First-principles data

triclinic BiN3S4Cl4 (P-1) by r²SCAN+rVV10 -> field gradient Vzz (Bi) -19.1 ×10²¹ V/m², field gradient's asymmetry (Bi) 0.31, quadrupole coupling size (Bi) 195 MHz, highest NQR line (Bi) 32.2 MHz
triclinic C15H13ClN2O3 (P-1) by r²SCAN+rVV10 -> field gradient Vzz (Cl) -2.76 ×10²¹ V/m², field gradient's asymmetry (Cl) 0.46, quadrupole coupling size (Cl) 5.46 MHz, highest NQR line (Cl) 2.83 MHz